{"formula": "titanium zinc antimonide (TiZn2Sb)", "sg": "I-4m2", "xc": "HSE06", "remark": "doubtful: it includes the strain energy of another functional's geometry", "formation energy [eV/atom]": -0.20}
{"formula": "manganese rhodium telluride (Mn3RhTe8)", "sg": "R-3m", "xc": "r2SCAN+rVV10", "remark": "metallic, and in good metals electrons carry most of the heat", "bulk over shear modulus": 2.67, "longitudinal sound speed [km/s]": 2.69, "transverse sound speed [km/s]": 1.34, "mean sound speed [km/s]": 1.51, "Debye temperature [K]": 150, "minimum lattice thermal conductivity [W/(m K)]": 0.34}
{"formula": "Sn2Mg2P3Sb", "sg": "C2", "xc": "SevenNet-0 (machine-learned potential)", "bulk modulus [GPa]": 48}
{"formula": "BeMg2PCl3", "sg": "P-3m1", "xc": "SCAN", "calculated band gap [eV]": 2.11}